Calculated properties

Formula, Symmetry, Theory, Result
hexagonal Ge2Bi2Te5, P-3m1, r2SCAN+rVV10, cell volume 280.5 Å³; number of atoms in the cell 9
cubic TiV, Pm-3m, PBE, cell volume (Z = 1) 31.62 Å³; volume per atom 15.81 Å³